Simulation summary

Crystal & Symmetry & System & Functional & First-shell Ta bond distance (max.) [angstrom] & ⟨ε$_⊥$⟩ [%] \\
\hline
monoclinic TaW$_2$S$_6$ & Cm, No. 8 & under uniaxial strain of +0.8% in the [010] direction & r²SCAN+D3(BJ) & 2.465 & -0.135 \\
wolframite indium tantalate & - & under uniaxial strain of +1% in the [010] direction & r2SCAN & 2.132 & -0.318 \\